Calculated properties

1. orthorhombic SnPt4Sb3 (space group Pmm2): r²SCAN Bader partial charge averaged over Pt sites -0.76 e, Bader partial charge averaged over Sn sites 0.94 e, Bader partial charge averaged over Sb sites 0.69 e
2. tetragonal Rh2NiMgN (space group P4/mmm): r²SCAN Bader partial charge averaged over Mg sites 1.61 e, Bader partial charge averaged over Ni sites 0.24 e, Bader partial charge averaged over Rh sites -0.37 e, Bader partial charge averaged over N sites -1.10 e